First-principles data

- film of SiO2(100) [P4_12_12] on rhombohedral BaTiO3(11-20): r2SCAN+rVV10 with HSE06 band edges valence band step from the substrate to the film -1.58 eV, conduction band step from the substrate to the film 2.31 eV
- ZrSe2S (P21/m): r2SCAN+rVV10 shifted to the HSE06 gap calculated absorption edge offset above Eg 0.38 eV, direct absorption onset at α = 10 μm⁻¹ 2.52 eV, direct optical absorption coefficient α at λ = 589 nm 5.0 per μm, photovoltaic efficiency limit of a 0.5 μm film from direct optical transitions 21.2 %
- hexagonal B4Ca5Ni15 (P6_3/mmc), (0001) face, terminated by a half-occupied layer of Ni, with Ca, 3 Ni, 2 B, Ca, 3 Ni, CaNi2, 3 Ni, Ca, 2 B, 3 Ni, Ca, Ni, Ca, 3 Ni and 2 B beneath: r²SCAN workfunction 2.63 eV
- orthorhombic NaO8W3 (Pmma): r²SCAN polarised reflectance contrast ΔR at 633 nm 54 points, average interband ε2 from 800 to 2500 nm 12.0, ⟨σ_abs⟩/V over the 700–1350 nm band for a small sphere in H₂O 10.1 μm² per μm³, ⟨σ_abs⟩/V over the 400–700 nm band for a small sphere in H₂O 45.0 μm² per μm³
- monoclinic KLaRbTe4Y (P2/m): LDA calculated band gap 1.22 eV
- cubic O2Pd (Pa-3): SCAN calculated band gap 0.00 eV
- SiS2-type BeCl2, lithium replacing beryllium (Li_Be): r2SCAN+rVV10 with HSE06 band edges (remark: further charges may be stable) unpaired-spin count for q = 0 1, unpaired-spin count for q = -1 0.00
- tetragonal NiTa (P4/mmm): PET-OMat-S (machine-learned potential) (remark: without LO-TO splitting) top zone-centre optical mode 208 cm^-1
- cubic HgRh2Se4 (Fd-3m), native rhodium interstitial (Rh_i), at the allowed chemical potentials that minimize its formation energy: r2SCAN with HSE06 band edges formation energy for EF in the middle of the band gap 1.95 eV
- tetragonal CaCuIn5 (P4/mmm): r²SCAN electronic DOS at the Fermi energy 0.38 per eV per atom
- CdZn3Se2Te2 (Pm), -3.6% biaxial strain in the (010) plane: HSE06 unit cell dimension a 7.119 angstrom, b-axis length 4.398 angstrom, length of lattice vector c 7.144 angstrom, mass per unit volume 5.690 g/cm³, nearest-neighbor distance averaged over all atoms 2.496 angstrom, shortest Se–neighbor distance in the first coordination shell 2.418 angstrom
- 3R-Cl2Zr, calculated at 300 K: r2SCAN+rVV10 3rd-order/2nd-order force ratio in percent for thermal displacements with classical statistics 16, percentage contribution of four-phonon processes to the scattering of heat-carrying phonons 4, coherence contribution to lattice thermal conductivity in percent 0.00
- tetragonal CrF4Ra (I4/mcm): r2SCAN+U shifted to the HSE06 gap ordinary index no at 589 nm (E ⊥ c) 1.55, n (E ∥ c, λ = 589 nm) 1.54
- orthorhombic AlCaY2 (Immm): r²SCAN electric field gradient Vzz at Al -1.01 ×10²¹ V/m², Al-site field-gradient asymmetry parameter 0.52, abs(CQ) for Al 3.57 MHz, highest Al NQR frequency 1.02 MHz
- monoclinic Co2K2O6Pd (C2/m): r²SCAN r2SCAN band gap before spin-orbit correction 1.53 eV
- orthorhombic Hg2STe (Pmc2_1): PBEsol heat of formation -0.15 eV atom⁻¹
- trigonal AgAl4Zn7 (P-3m1): r²SCAN mean Bader charge on silver atoms -0.18 e, mean Bader charge on zinc atoms -0.30 e, mean Bader charge on aluminum atoms 0.57 e
- SrYCu10 (Pmmm): r²SCAN ε2^inter(3 eV) 8.2, ε2^inter(5 eV) 5.8
- Ca15Bi32ZnO64 (C2/m): r²SCAN heat of formation -1.81 eV atom⁻¹
- monoclinic Cl8CsFe2Ni (C2/m): r2SCAN+U+rVV10 number of 3p electrons per chlorine atom in filled states 5.6, chlorine 3p band centre (filled states only, Fermi level at zero) -3.07 eV
- tetragonal BrClI4Rb2Zr (I4mm): PBEsol heat of formation -1.57 eV atom⁻¹
- trigonal N2SrZn2 (P-3m1): HSE06 + SOC Seebeck coefficient Sa of the undoped material at 900 K -560 μV/K, intrinsic Scc(900 K) -684 μV/K
- film of AlF3(10-14) on RuSi(110): r2SCAN+rVV10 with HSE06 band edges valence band step from the substrate to the film -7.25 eV, conduction band step from the substrate to the film 2.80 eV
- monoclinic Br6Ge2Pb (C2/m): SevenNet-l3i5 (machine-learned potential) volume 49.0 Å^3/atom